With r²SCAN+U, we obtain for Na4Co3F12 (space group P-1, #2) a unit cell volume (Z = 1) of 229.9 Å³.
Calculations on PbGe4Si3 (space group I-42m) with r²SCAN+rVV10 yield a unit cell volume of 370.7 Å³ and a number of atoms in the cell of 16.